Computed values

r²SCAN gives CaPdSi (space group Pnma) an energy above hull (E_hull) of 57 meV per atom, a cohesive energy of 4.39 eV/atom, a density of states at the Fermi energy of 0.48 per eV per atom, a γ_bare of 3.42 mJ/(mol K²) and a volumetric mass density of 5.10 g/cm^3.

r²SCAN gives VPd₁₄Sn (space group P4/mmm) an energy above hull (E_hull) of 31 meV per atom, a cohesive energy of 4.28 eV/atom, a density of states at the Fermi energy of 1.05 per eV per atom, a γ_bare of 39.5 mJ/(mol K²), a volumetric mass density of 11.42 g/cm^3 and a spin-orbit-corrected formation energy per atom of -0.200 eV/atom.

r²SCAN predicts that Ti₂FeIr₂CuAl₂ (space group P4̄m2) has an energy above hull (E_hull) of 2 meV per atom, a cohesive energy of 5.68 eV/atom, a density of states at the Fermi energy of 0.47 per eV per atom, a γ_bare of 8.88 mJ/(mol K²), a volumetric mass density of 9.91 g/cm^3 and a spin-orbit-corrected formation energy per atom of -0.751 eV/atom.

PBEsol+DMFT predicts that YTi₃N₄ (space group P6₃/mmc) has an electronic specific-heat coefficient γ of 8.528 mJ/(mol K²).

r²SCAN predicts that MgAg₈Ga₆ (space group R3̄) has an energy above hull (E_hull) of 94 meV per atom, a cohesive energy of 2.73 eV/atom, a density of states at the Fermi energy of 0.31 per eV per atom, a γ_bare of 11.1 mJ/(mol K²) and a volumetric mass density of 7.87 g/cm^3.

r2SCAN+rVV10 gives Ag2HgGeTe3S (space group Cm) a lattice vibrational entropy at 50 K of 92.0 J/(mol K), a lattice vibrational entropy at 100 K of 180.8 J/(mol K), a lattice vibrational entropy at 200 K of 298.4 J/(mol K), a lattice vibrational entropy at 298 K of 373.6 J/(mol K), a lattice vibrational entropy at 600 K of 510.4 J/(mol K) and a lattice vibrational entropy at 1000 K of 612.0 J/(mol K).

r2SCAN, harmonic, at constant volume gives Eu3InO (space group Pm-3m) a harmonic vibrational heat capacity at 298 K calculated with r2SCAN of 120.0 J/(mol K).

r2SCAN+rVV10 gives LaZnSb (space group P3m1) an energy above hull (E_hull) of 123 meV per atom, a cohesive energy of 3.81 eV/atom, a density of states at the Fermi energy of 0.02 per eV per atom, a γ_bare of 0.18 mJ/(mol K²), a volumetric mass density of 6.89 g/cm^3 and a spin-orbit-corrected formation energy per atom of -0.909 eV/atom.

r²SCAN gives Y₂Co₁₇C (space group C2/m) an energy above hull (E_hull) of 54 meV per atom, a cohesive energy of 4.85 eV/atom, a density of states at the Fermi energy of 0.78 per eV per atom, a γ_bare of 36.6 mJ/(mol K²) and a volumetric mass density of 8.09 g/cm^3.

r²SCAN gives Ca₄Ni₂RuC₅ (space group C2/m) an energy above hull (E_hull) of 40 meV per atom, a cohesive energy of 5.37 eV/atom, a density of states at the Fermi energy of 0.39 per eV per atom, a γ_bare of 11.0 mJ/(mol K²) and a volumetric mass density of 3.78 g/cm^3.

r²SCAN gives Hf₂ZrInN (space group P4/mmm) an energy above hull (E_hull) of 112 meV per atom, a cohesive energy of 6.00 eV/atom, a density of states at the Fermi energy of 0.42 per eV per atom, a γ_bare of 4.95 mJ/(mol K²), a volumetric mass density of 10.67 g/cm^3 and a spin-orbit-corrected formation energy per atom of -0.885 eV/atom.

PET-OMAD-S (machine-learned potential) gives HfGeO₄ (space group I4₁/amd) a mean coefficient of linear thermal expansion at T = 300 K of 2.888 ×10⁻⁶ K⁻¹, a mode-averaged Grüneisen parameter at T = 300 K of 0.678, a C_p(300 K) of 110.64 J/(mol K) and an entropy S at T = 298.15 K of 110.88 J/(mol K).

PBEsol+DMFT predicts that LaScPtNiZn₄ (space group Amm2) has an electronic specific-heat coefficient γ of 8.832 mJ/(mol K²).

r2SCAN+rVV10 gives LaInS₃ (space group P2₁/m) an isochoric heat capacity C_V at T = 50 K of 38.5 J/(mol K), an isochoric heat capacity C_V at T = 100 K of 76.5 J/(mol K), an isochoric heat capacity C_V at T = 200 K of 106.5 J/(mol K), an isochoric heat capacity C_V at T = 298 K of 116.0 J/(mol K), an isochoric heat capacity C_V at T = 600 K of 122.5 J/(mol K) and an isochoric heat capacity C_V at T = 1000 K of 124.0 J/(mol K).

r²SCAN predicts that Sc₃AsSe₂ (space group Immm) has an energy above hull (E_hull) of 6 meV per atom, a cohesive energy of 5.12 eV/atom, a density of states at the Fermi energy of 0.49 per eV per atom, a γ_bare of 6.90 mJ/(mol K²) and a volumetric mass density of 4.97 g/cm^3.

r²SCAN predicts that ScTi₃Ga₄ (space group Pmma) has an energy above hull (E_hull) of 65 meV per atom, a cohesive energy of 4.18 eV/atom, a density of states at the Fermi energy of 0.47 per eV per atom, a γ_bare of 8.88 mJ/(mol K²) and a volumetric mass density of 5.95 g/cm^3.